Computed values

Tl2H2I3Br (Fmm2)
functional: HISS
mean atomic volume: 33.2 Å³ per atom

trigonal SnPtS4 (P3m1)
functional: PET-OMAD-S+D3(BJ) (machine-learned potential)
remark: doubtful: it relaxed to a cell whose proportions differ from the given one's by over 8%
minimum optical phonon frequency ω_min at the Γ point (imaginary modes negative): 40.93 cm^-1

monoclinic CHN5O3 (Cc), uniaxial strain ∥ [001]: -1.6%
functional: r2SCAN+D3(BJ)
remark: doubtful
hole eff. mass (directional harmonic avg.): 4.007 m0

Fm-3m ScAs(100) on Cmcm BaCu4S3(010)
functional: r2SCAN+rVV10
closest atomic contact across the interface: 2.40 Å
interface dipole potential: 1.86 eV